Calculations on NpVI6 in P-31m with r2SCAN+U+rVV10 yield a net moment of 0.00 μB/formula unit. With r2SCAN+U, we obtain for HfWO4 in P21 (remark: the magnetic order is undecided) a net magnetisation of 2.00 μB per formula unit. With r2SCAN+U+rVV10, we obtain for Mn(O2)(OH)2·4H2O in C2/c a total spin moment of 0.00 μB/formula unit. Calculations on zinc manganite in I41/amd with HSE06 yield a total spin moment per formula unit of 0.00 μB. With PBEsol+SOC, we obtain for Pu2RuOsB8 in Amm2 (remark: not the ground state) a total spin moment per formula unit of 7.73 μB. Calculations on Rb2NiBr6 in P2/m with r2SCAN+rVV10 yield a net magnetic moment of 0.00 μB per formula unit. With PW91, we obtain for Sr2LaRuO6 in R-3 (remark: not the ground state) a net magnetic moment of 3.0 μB/formula unit. Calculations on PuPt2Si2 in P4/nmm with r2SCAN (remark: not the ground state) yield a total spin moment of 5.31 μB per formula unit. Calculations on CoAg in P3m1 with optB88-vdW (remark: another spin order may be lower) yield a total magnetic moment of 1.62 μB/formula unit. With r2SCANh, we obtain for Be2B2O5 in C2 a net moment per formula unit of 0.00 μB. With r2SCAN, we obtain for Cs2MnS4 in Iba2 a net magnetic moment of 0.00 μB/formula unit. With r2SCAN, we obtain for tritin tetroxide in P42/mbc a magnetic moment per formula unit of 0.00 μB. With BLYP, we obtain for RhAuAg4 in Pmmm a magnetic moment per formula unit of 0.42 μB. Calculations on ThRuI in P-3m1 with r2SCAN+rVV10 (remark: the magnetic order is undecided) yield a net magnetic moment of 0.13 μB per formula unit. With r2SCAN, we obtain for PtThTe in P4/nmm a magnetic moment of 0.00 μB/formula unit. With r2SCAN, we obtain for InHfSbS5 in Pnma a net moment per formula unit of 0.00 μB. Calculations on EuCo4Sb3 in P4/mmm with PBEsol+U (remark: another spin order may be lower) yield a magnetic moment of 7.24 μB per formula unit. Calculations on LiVCo2 in Fm-3m with r2SCAN yield a magnetic moment of 0.00 μB per formula unit. Calculations on Ba2Ag2NiO2Se2 in I4/mmm with r2SCAN yield a net magnetic moment of 0.00 μB per formula unit. Calculations on ScCrBC in Pmmn with PBE yield a magnetic moment of 0.00 μB per formula unit. Calculations on Cs2CdZnBi2 in Ibam with r2SCAN+rVV10 yield a net magnetic moment per f.u. of 0.00 μ_B. With r2SCAN+rVV10, we obtain for CdGaSbS in R3m a net magnetic moment of 0.00 μB per formula unit. With r2SCAN, we obtain for ErS in Fm-3m (remark: 4f moments left out) a net magnetisation of 0.00 μB per formula unit. With r2SCAN+D3, we obtain for Cu3Cl4 in P-43m a net moment per formula unit of 0.99 μB.